{"compound": "rhombohedral Mg2TeI2", "space_group": "R-3m", "method": "HSE06+D3", "formation energy from the elements [eV per atom]": -1.13}
{"compound": "orthorhombic AgRbH2I4", "space_group": "I222", "method": "vdW-DF3-opt2", "calculated band gap [eV]": 2.78}
{"compound": "orthorhombic AlCoFe2", "space_group": "Immm", "method": "r2SCAN meta-GGA", "ρ × λ (worst axis) [×10⁻¹⁶ Ω m²]": 13.1, "spin polarization of the current [%]": 58}
{"compound": "Ta2VO7", "space_group": "C2", "method": "r2SCAN+U+rVV10", "crystallographic density Dx [g cm⁻³]": 6.65, "energy relative to competing phases [meV atom⁻¹]": 61}
{"compound": "tetragonal Sn2Ru", "space_group": "I4/mcm", "system": "Cd at the Ru position, 1 out of 8", "method": "r2SCAN meta-GGA", "substitution energy E_sub [eV]": 0.44}
{"compound": "NASICON-type NaHf2As3O12", "system": "interstitial H", "method": "r2SCAN with HSE06 band edges", "ZPL energy for hole capture by the -1 charge state [eV]": 3.12, "Franck–Condon relaxation energy on hole trapping by the -1 charge state [eV]": 1.55, "average phonon energy for hole capture in charge state -1 [meV]": 59, "lower limit of the Huang-Rhys parameter for hole capture at q = -1": 26.3, "classical hole capture barrier (q = -1) [eV]": 0.39, "luminescence peak if a centre of charge -1 captures a hole radiatively [eV]": 1.57}
{"compound": "ZrSnS4", "space_group": "P3m1", "method": "r2SCAN+rVV10", "average volume per atom [Å^3/atom]": 23.1}
{"compound": "triclinic In2Zn3O6", "space_group": "P1", "method": "HSE06 hybrid DFT", "calculated smallest valence-to-conduction band separation at the same k-point [eV]": 2.46, "crystallographic density Dx [g cm⁻³]": 6.23, "energy relative to competing phases [meV atom⁻¹]": 37, "expt.": "In2Zn3O6 (lamellar, wurtzite-type ZnO slabs interspersed with InO3 lamella, R-3m): band gap = 2.6 eV"}